Computed values

orthorhombic Sc$_3$GeSe$_2$ (Immm) by r²SCAN -> bulk resistivity at room temperature 20.0 μΩ·cm